Simulation summary

We ran LDA on KNaCa2Cl2Br4 in Amm2 and found that its unit-cell volume is 539.8 Å³, its number of formula units Z is 2 and its volume per atom is 26.99 Å³. When InPdTb in P6̄2m, No. 189 is calculated with r2SCAN, the conventional cell volume (9 atoms) is 196.2 Å³. When BaGeMg₄Si₂ in P4/mmm, No. 123 is calculated with r2SCAN, the volume of the conventional unit cell is 183.7 Å³ and the number of formula units Z is 1. We ran PBEsol on GeMgN₂ in R3m, No. 160 and found that its unit-cell volume (hexagonal axes) is 144.4 Å³ and its number of formula units Z is 3. When AgAl₆Co₆Cu₂ in Fmmm, No. 69 is calculated with PBEsol, the conventional cell volume (60 atoms) is 736.1 Å³ and the volume per atom is 12.27 Å³. When ordered Cd₀.₂₅Zn₀.₇₅Se₀.₂₅S₀.₂₅Te₀.₅ in Cm, No. 8 is calculated with PBE, the volume of the unit cell (16 atoms) is 432.2 Å³. When AuBa₂Cu₅Pt₄ in Cmmm, No. 65 is calculated with PBEsol, the unit cell volume is 427.7 Å³, the number of atoms in the cell is 24 and the volume per atom is 17.82 Å³. When AlHfSc in Cmmm, No. 65 is calculated with r2SCAN, the cell volume (12 atoms) is 242.3 Å³. We ran WC on ZnSe in P63/mmc and found that its unit cell volume (4 atoms) is 75.33 Å³. When 3C-AlN is calculated with PET-OMAD-S (machine-learned potential), the conventional cell volume (8 atoms) is 83.96 Å³. When Al₃Cu in P4/nmm, No. 129 is calculated with EAM (force field), the volume of the conventional unit cell is 124.4 Å³ and the number of formula units Z is 2. When L12 Au₃Pd is calculated with r2SCAN, the unit cell volume (4 atoms) is 67.36 Å³ and the volume per atom is 16.84 Å³. When luzonite-type In3GaAs4 in P-43m is calculated with r2SCANh, the volume of the conventional unit cell (8 atoms) is 213.8 Å³. When PtSSe in C2/m is calculated with PET-OMat-S+D3(BJ) (machine-learned potential), the unit-cell volume is 244.7 Å³ and the number of formula units Z is 4. We ran HSE06+D3 on AlGaS₃ in Cmc2₁, No. 36 and found that its conventional cell volume (Z = 4) is 394.0 Å³ and its volume per atom is 19.70 Å³. We ran r2SCAN on BO₃W in R3̄c, No. 167 and found that its unit cell volume (hexagonal axes, Z = 6) is 300.9 Å³. When rock-salt BaSe in Fm-3m is calculated with r2SCAN, the unit cell volume is 293.4 Å³ and the number of formula units Z is 4. We ran MS-B86bl on AlAs₂Hf₆ in P6̄2m, No. 189 and found that its volume of the unit cell is 173.9 Å³, its number of formula units Z is 1 and its volume per atom is 19.32 Å³. We ran PET-OMat-S (machine-learned potential) on O₈Ru₃Zr in Immm, No. 71 and found that its conventional cell volume is 271.8 Å³ and its number of formula units Z is 2. We ran r2SCAN+rVV10 on C₂₀H₁₈N₄ in P1̄, No. 2 and found that its cell volume (42 atoms) is 387.7 Å³. When anti-K2NiF4-type Ba₄OSb₂ is calculated with PET-OMat-S+D3(BJ) (machine-learned potential), the conventional cell volume (Z = 2) is 505.7 Å³. When N₃NbTiZr in P3m1, No. 156 is calculated with PBEsol, the unit cell volume (6 atoms) is 63.13 Å³. When AuS₂Sb in P4mm, No. 99 is calculated with revPBE+D3(BJ), the unit-cell volume is 83.81 Å³ and the number of formula units Z is 1. When antifluorite Be₂C is calculated with r2SCAN+rVV10, the unit cell volume is 80.52 Å³ and the number of atoms in the cell is 12. When AgBaCu₂ in R3̄m, No. 166 is calculated with PET-OMat-S (machine-learned potential), the unit-cell volume (hexagonal axes) is 289.9 Å³, the number of formula units Z is 3 and the volume per atom is 24.16 Å³. When Pt in Fm3̄m, No. 225 is calculated with PBE, the volume of the unit cell is 62.58 Å³ and the number of atoms in the cell is 4. We ran PBEsol on ReSb4 in P-1 and found that its volume of the unit cell (10 atoms) is 260.3 Å³. We ran r2SCAN+U on CrMnO₃ in Cc, No. 9 and found that its unit cell volume (20 atoms) is 199.2 Å³. We ran r2SCAN+rVV10 on K4Pu3ZrTe8 in R-3m and found that its volume of the conventional unit cell (hexagonal axes, 48 atoms) is 1701 Å³. When Al₂CNTi₄ in P3̄m1, No. 164 is calculated with SevenNet-0 (machine-learned potential), the unit cell volume is 109.2 Å³ and the number of atoms in the cell is 8. We ran PBE on Fe₂Ni₃ in I4/mmm, No. 139 and found that its unit cell volume is 114.6 Å³, its number of atoms in the cell is 10 and its volume per atom is 11.46 Å³. We ran r2SCAN-L on AgCu3In2 in P3m1 and found that its cell volume (Z = 1) is 102.2 Å³.